Crystal  Space group  Theory  Cell volume per atom [Å³/atom]
Sc2Al2B3N7  Imm2  r2SCAN  9.3